Calculated properties

r2SCAN+rVV10 run on half-Heusler LiMgBi (F-43m) (remark: without LO-TO splitting) finished: top zone-centre optical mode = 267 cm^-1
DFT-r2SCAN run on YScO2Te (P2_1/m), 600 K finished: phonon frequency below which 50% of the heat is carried for a grain size of 100 nm = 77 cm^-1, phonon frequency below which 90% of the heat is carried for a grain size of 100 nm = 389 cm^-1
DFT-r2SCAN run on Zr3ZnC2 (P6_3/mmc) finished: K0 = 137 GPa
DFT-r2SCAN run on La4Pt2Au3 (P-3m1) finished: unscreened Drude plasma frequency ħω_p = 3.56 eV, minimum unscreened ħω_p over polarizations = 2.72 eV, lowest plasmon excitation energy = 11.44 eV, localised surface plasmon Q factor (−ε1/ε2) for 633 nm light = 0.45, solar absorptance of an opaque sample = 40 %, luminous transmittance of a 10 nm thick film = 37 %
r2SCAN+rVV10 run on NaGaGeSe4 (I-4) finished: K0 = 26 GPa
DFT-r2SCAN run on Ba2PdGe (Amm2) finished: unscreened Drude plasma frequency ħω_p = 2.09 eV, minimum unscreened ħω_p over polarizations = 1.14 eV, lowest plasmon excitation energy = 8.50 eV, solar absorptance of an opaque sample = 56 %, luminous transmittance of a 10 nm thick film = 34 %, width of the hyperbolic frequency range = 0.00 eV
r2SCAN+rVV10 run on NaCaRuCl6 (P-31c) finished: effective mass of electrons = 30.00 m₀
DFT-r2SCAN run on MnBSbO (Pmc2_1) finished: density of states N(E) averaged over approximately EF ± 0.4 eV = 0.271 states/eV per atom, max. atomic spin moment ms = 3.818 μ_B
r2SCAN+rVV10 run on I-4 ZnIn2Te4 (100) on I-42d CuInTe2 (001) finished: work of separation = 1.26 J/m², closest atomic contact across the interface = 2.56 Å, interface dipole potential = -0.277 eV
r2SCAN+rVV10 run on Pnnm NiSb2(010) on Pnma Ca2Ge(011) finished: closest atomic contact across the interface = 2.60 Å, interface dipole potential = 2.28 eV
DFT-r2SCAN run on La2PtAgGe4 (Amm2) finished: formation energy = -0.77 eV/atom
DFT-r2SCAN run on InSn4Bi (C2/m) finished: principal component of the electric field gradient at the indium site = 8.06 ×10²¹ V/m², electric field gradient asymmetry η at the indium nucleus = 0.52, absolute value of the nuclear quadrupole coupling constant of indium = 150 MHz, In NQR frequency ν_NQR (highest line) = 24.5 MHz, principal component of the electric field gradient at the bismuth site = -12.7 ×10²¹ V/m², electric field gradient asymmetry η at the bismuth nucleus = 0.10
DFT-PBEsol run on WCu7 (Fm-3m) finished: ρ = 10.76 g/cm³, mean nearest-neighbor separation = 2.579 Å, a-axis length = 7.293 Å, average Cu-site bond length (12 nearest neighbors) = 2.579 Å
r2SCAN+rVV10 run on NiMnSe2 (P4/mmm) finished: reflectivity for light of wavelength 450 nm = 33 %, reflectivity for light of wavelength 550 nm = 43 %, reflectivity for light of wavelength 633 nm = 45 %, reflectivity for light of wavelength 650 nm = 44 %
DFT-r2SCAN run on MoPt2 (Immm), (100) surface, 8.2 Å film finished: specific surface energy = 2.51 J/m²
DFT-r2SCAN run on La2NiPt (Amm2) finished: unscreened Drude plasma frequency ħω_p = 4.97 eV, minimum unscreened ħω_p over polarizations = 4.14 eV, lowest plasmon excitation energy = 11.57 eV, localised surface plasmon Q factor (−ε1/ε2) for 633 nm light = 0.14, solar absorptance of an opaque sample = 43 %, luminous transmittance of a 10 nm thick film = 26 %
DFT-HSE06 run on CaPb2As2O6 (C2/m) finished: theoretical direct band gap = 2.90 eV, theoretical fundamental gap including spin–orbit effects = 2.57 eV, theoretical smallest direct gap including spin–orbit coupling (SOC) = 2.61 eV
r2SCAN+U run on CrGeNbO6 (P42nm), at 600 K finished: phonon frequency at which cumulative κ_lat reaches 50% of the total = 101 cm^-1, phonon frequency at which cumulative κ_lat reaches 90% of the total = 294 cm^-1
DFT-r2SCAN run on HfTa5Nb4 (P4/mmm) finished: shear modulus G = 49.9 GPa, modulus of elasticity = 137 GPa, Poisson's ratio ν = 0.37, ρ = 13.1 g/cm³, B = 176 GPa, elastic anisotropy index Aᵁ = 0.17
DFT-PBEsol run on SiSn (P-4m2) finished: density of states N(E) averaged over approximately EF ± 0.2 eV = 0.080 states/eV per atom
DFT-r2SCAN run on Rb2VO2F3 (Pnma) finished: energy above hull (E_hull) = 0.0 meV/atom, energy of cohesion = 4.72 eV/atom, ρ = 3.98 g/cm³
r2SCAN+rVV10 and r2SCAN run on chalcopyrite LiGaTe2 (I-42d) finished: highest longitudinal piezoelectric constant e = 0.01 C/m2, longitudinal piezoelectric d constant maximised over direction = 0.3 pC/N, maximum shear piezoelectric coefficient d = 1.6 pC/N, absolute value of the hydrostatic piezoelectric modulus dh = 0.0 pC/N, maximum longitudinal piezoelectric voltage coefficient g33* = 3.3 mV m/N, highest electromechanical coupling constant K² (thickness mode) = 0.0 %
HSE06+SOC run on C16H14CdN6S4 (P-1), electrons (remark: The electrons are so heavy that they may hop rather than move in bands, which the calculation assumes) finished: Seebeck coefficient (1e+18 cm⁻³ doping, 900 K) = -722 μV/K, Seebeck coefficient (1e+19 cm⁻³ doping, 900 K) = -523 μV/K, Seebeck coefficient (1e+20 cm⁻³ doping, 900 K) = -323 μV/K, Seebeck coefficient (1e+21 cm⁻³ doping, 900 K) = -108 μV/K
DFT-r2SCAN run on CaC2 (I4/mmm) finished: vibrational frequency with the highest IR intensity = 232 cm^-1, infrared intensity IIR of the strongest IR-active phonon = 701 km/mol, total IR intensity = 974 km/mol, highest polar longitudinal optical phonon frequency = 404 cm^-1